Simulation summary

Within r²SCAN+rVV10, rhombohedral GdTa6Cl18 (#148) is found to have a magnetization of 0.15 T.

tetragonal TlAgFeBr4 (#82) was studied in r²SCAN+U+rVV10, where its magnetization equals 0.20 T.

cubic Sc12Co6Ag (#204) was studied in r2SCAN meta-GGA, where its magnetization equals 0.035 T and its spin polarization P at the Fermi energy equals 36 %.

Within r2SCAN meta-GGA, triclinic Cu3OF5 (#1) is found to have a magnetization of 0.12 T and a spin polarization P at the Fermi energy of -45 %.

orthorhombic BiMoO4 (#63) was studied in r²SCAN+U, where its magnetization equals 0.14 T and its spin polarization P at the Fermi energy equals 100 %.

Within r²SCAN+rVV10, hexagonal La6ZnSb2 (#189) is found to have a magnetization of 0.23 T and a spin polarization P at the Fermi energy of 38 %.

Within r2SCAN meta-GGA, tetragonal CrRuIr2 (#123) is found to have a magnetization of 0.19 T and a spin polarization P at the Fermi energy of 13 %.

monoclinic Tl2MgNp3O12 (#12) was studied in r2SCAN meta-GGA, where its magnetization equals 0.037 T.

Within r²SCAN+U+rVV10, CuSiF6·4H2O (P21/c) is found to have a magnetization of 0.068 T.

cubic NiIr7 (#225) was studied in r2SCAN meta-GGA, where its magnetization equals 0.27 T and its spin polarization P at the Fermi energy equals -12 %.

trigonal CsTlUCl6 (#163) was studied in r²SCAN+U, where its magnetization equals 0.071 T.

monoclinic FeNiPd4 (#12) was studied in r2SCAN meta-GGA, where its magnetization equals 0.76 T and its spin polarization P at the Fermi energy equals -68 %.

CuRu2O6 (P42/mnm) was studied in r2SCAN meta-GGA, where its magnetization equals 0.002 T and its spin polarization P at the Fermi energy equals -21 %.

monoclinic Cs3Ba2US6 (#12) was studied in r²SCAN+rVV10, where its magnetization equals 0.029 T.

Within r2SCAN meta-GGA, monoclinic Ba4CeIr3O12 (#12) is found to have a magnetization of 0.032 T and a spin polarization P at the Fermi energy of -37 %.

Within r2SCAN meta-GGA, tetragonal CoNi2 (#141) is found to have a magnetization of 1.24 T and a spin polarization P at the Fermi energy of -66 %.